First-principles data

Crystal	Symmetry	Theory	Result
Fe3RuIr12	#123	r²SCAN	nearest neighbours (Fe–Ir) 2.66 Å; nearest neighbours (Ir–Ir) 2.69 Å; nearest neighbours (Ru–Ir) 2.69 Å
Sc12Co5Sn	#71	r²SCAN	nearest neighbours (Co–Co) 2.15 Å; nearest neighbours (Sc–Co) 2.49 Å; nearest neighbours (Sc–Sn) 3.12 Å
SrAgSbS3	#11	r²SCAN	nearest neighbours (Sb–S) 2.56 Å; nearest neighbours (Ag–S) 2.60 Å; nearest neighbours (Sr–S) 2.98 Å
Ba3CoO4	#15	r2SCAN+U	nearest neighbours (Co–O) 1.82 Å; nearest neighbours (Ba–O) 2.72 Å
La8As3NS3	R-3m	r2SCAN+rVV10	nearest neighbours (La–N) 2.68 Å; nearest neighbours (La–S) 2.96 Å; nearest neighbours (La–As) 2.99 Å
Na2ZnPH	P21/m	r²SCAN	nearest neighbours (Zn–H) 1.72 Å; nearest neighbours (Zn–P) 2.40 Å; nearest neighbours (Na–H) 2.53 Å
Y2TiPt4Al3	#115	r²SCAN	nearest neighbours (Pt–Al) 2.45 Å; nearest neighbours (Ti–Pt) 2.57 Å; nearest neighbours (Y–Pt) 3.18 Å
Y8BTe4Se3	R-3m	r2SCAN+rVV10	nearest neighbours (Y–B) 2.62 Å; nearest neighbours (Y–Se) 2.84 Å; nearest neighbours (Y–Te) 3.07 Å
Pd3PtCu4	P4/mmm	r²SCAN	nearest neighbours (Pd–Cu) 2.60 Å; nearest neighbours (Pt–Cu) 2.62 Å
Y3AgAu2Zn2In	Amm2	r²SCAN	nearest neighbours (Ag–Zn) 2.72 Å; nearest neighbours (Ag–In) 2.80 Å; nearest neighbours (Au–Zn) 2.81 Å; nearest neighbours (Y–Ag) 2.95 Å; nearest neighbours (Y–Au) 2.95 Å
Sr2CrNpO6	P-1	r2SCAN+U	nearest neighbours (Cr–O) 2.00 Å; nearest neighbours (Np–O) 2.12 Å; nearest neighbours (Sr–O) 2.53 Å
RuAu3Zn6	#11	r²SCAN	nearest neighbours (Zn–Zn) 2.60 Å; nearest neighbours (Ru–Zn) 2.63 Å; nearest neighbours (Au–Zn) 2.65 Å
PN2H	P212121	r²SCAN	nearest neighbours (N–H) 1.02 Å; nearest neighbours (P–N) 1.59 Å
AgMn3(BO3)4	#155	r2SCAN+U	nearest neighbours (B–O) 1.36 Å; nearest neighbours (Mn–O) 1.86 Å; nearest neighbours (Ag–O) 2.42 Å
AgSe	Cmcm	r2SCAN+rVV10	nearest neighbours (Se–Se) 2.35 Å; nearest neighbours (Ag–Se) 2.51 Å
Na3Sc2PaTe6	#12	r2SCAN+rVV10	nearest neighbours (Sc–Te) 2.97 Å; nearest neighbours (Pa–Te) 3.09 Å; nearest neighbours (Na–Te) 3.11 Å
BaIn2Sb	#99	r2SCAN+rVV10	nearest neighbours (In–Sb) 3.11 Å; nearest neighbours (Ba–Sb) 3.51 Å
Ag3CuF8	C222	r2SCAN+U	nearest neighbours (Cu–F) 1.92 Å; nearest neighbours (Ag–F) 2.09 Å
CaMg3Cu2	#191	r²SCAN	nearest neighbours (Mg–Cu) 2.70 Å; nearest neighbours (Ca–Cu) 3.06 Å
Mg5MnO6	#12	r2SCAN+U	nearest neighbours (Mg–O) 2.07 Å; nearest neighbours (Mn–O) 2.17 Å
CrFeZn2	#99	r²SCAN	nearest neighbours (Cr–Cr) 2.57 Å; nearest neighbours (Fe–Fe) 2.57 Å; nearest neighbours (Zn–Zn) 2.57 Å
K2CeTe3O12	#166	r²SCAN	nearest neighbours (Te–O) 1.87 Å; nearest neighbours (Ce–O) 2.22 Å; nearest neighbours (K–O) 3.02 Å
Pt3AuZn2	#123	r²SCAN	nearest neighbours (Pt–Zn) 2.62 Å; nearest neighbours (Au–Au) 2.86 Å
Ca2InRh3O8	#160	r²SCAN	nearest neighbours (Rh–O) 2.02 Å; nearest neighbours (In–O) 2.06 Å; nearest neighbours (Ca–O) 2.16 Å